Simulation summary

crystal  symmetry  system  functional  remark  result
Y4SiAs2S  P2/m  -  r2SCAN  -  average interband contribution to Im(ε) in the 800–2500 nm range 14
monoclinic Cs4CuHgAs2  No. 12  -  r2SCAN  -  enthalpy of formation -0.37 eV atom⁻¹
monoclinic Rb3PuBr6  No. 14  -  r²SCAN+rVV10  -  magnitude of ms(Pu) with SOC 4.63 μ_B; total spin moment (SOC included) 4.85 μB per formula unit
monoclinic MnGeF6  No. 14  -  r²SCAN+U  -  electron occupation of the 2p subshell per fluorine atom 5.6; barycentre of the filled part of the F 2p band referenced to the valence band edge Ev -4.20 eV
monoclinic Ba2GaSn3  No. 8  -  r2SCAN  -  elastic constant C11 77.5 GPa; elastic constant C12 9.2 GPa; elastic constant C13 20.3 GPa; elastic constant C22 82.3 GPa; elastic constant C23 32.6 GPa; elastic constant C33 61.1 GPa
GaPO2S2  P1  -  r2SCAN  -  mean net atomic charge of Ga from Bader analysis 1.68 e; mean net atomic charge of P from Bader analysis 2.87 e; mean net atomic charge of O from Bader analysis -1.47 e; mean net atomic charge of S from Bader analysis -0.80 e
monoclinic Sr2Ca2CoFe3O12  No. 6  -  r²SCAN+U  -  cell volume per atom 11.1 Å3/atom
Ag2In2SeS3  C2  +1% biaxial strain in the (001) plane  SevenNet-l3i5 (machine-learned potential)  without LO-TO splitting  ω_max(Γ) 284 cm^-1
monoclinic Cs2CaZn2Se3S  No. 8  -  HSE06  -  density ρ 4.416 g/cm3; mean NN distance 2.752 Å; a-axis length 15.95 Å; unit-cell parameter b 4.187 Å; c-axis length 8.386 Å; β angle of the conventional unit cell 108.7 degrees
GaN  -  germanium substituting for gallium paired with a vacant gallium site  HSE06  -  (0/+) charge transition level above the VBM 0.97 eV; (0/+) charge transition level below the CBM 2.23 eV; (-/0) charge transition level above the VBM 1.47 eV; (-/0) charge transition level below the CBM 1.73 eV; (2-/-) charge transition level above the VBM 1.90 eV; (2-/-) charge transition level below the CBM 1.30 eV
monoclinic MnCoP2  No. 11  -  r²SCAN with spin–orbit coupling  -  magnetic anisotropy constant K 0.15 MJ/m³; magnetic anisotropy ΔE 0.044 meV per magnetic atom
triclinic C6H4F4Br2Bi2  No. 2  -  rVV10  -  calculated minimum vertical band gap 1.054 eV